## GeO₈Si₃ (space group P3₂21)
r2SCAN results
volumetric mass density: 3.07 g/cm^3
decomposition energy ΔEd (compound minus competing phases): 22 meV per atom
cohesive energy Ec: 6.08 eV per atom